Formula & Space group & Method & Result \\
\hline
SiS2 & P41212 & rev-vdW-DF2 & cell volume V 257.6 Å³; number of atoms in the cell 12; volume per atom 21.47 Å³ \\
WGe & #198 & DFT (r2SCAN) & cell volume V (Z = 4) 122.8 Å³ \\
PtAu & #166 & MACE-MPA-0 (machine-learned potential) & cell volume V (hexagonal axes) 100.2 Å³; number of formula units Z 3; volume per atom 16.69 Å³ \\
ZrO2 & P42/nmc & PET-OMAD-S (machine-learned potential) & cell volume V (Z = 2) 66.49 Å³ \\
La₅Bi₃ & #193 & r2SCAN+rVV10 & cell volume V 544.6 Å³; number of atoms in the cell 16 \\
Ca₈BiAs₃O₂ & #38 & DFT (PBEsol) & cell volume V 649.7 Å³; number of formula units Z 2; volume per atom 23.20 Å³ \\
ordered Sn₀.₅Ge₀.₅ & #12 & PET-OMat-S (machine-learned potential) & cell volume V (8 atoms) 190.9 Å³ \\
ScHf2N2 & Immm & DFT (r2SCAN) & cell volume V (10 atoms) 140.4 Å³ \\